Compound & Symmetry & Method & Electron DOS effective mass [mₑ] & Effective DOS N_c (T = 300 K) [cm⁻³] & Energy separation to the next conduction band [eV] & Hole effective mass m_p* [mₑ] & Hole DOS effective mass [mₑ] & Valence-band effective DOS at room temperature [cm⁻³] \\
\hline
Rb2Zn(H2P2O7)2·2H2O & P-1 & r²SCAN & 0.51 & 9e+18 & 2.18 & 13 & 9.5 & 7.4e+20 \\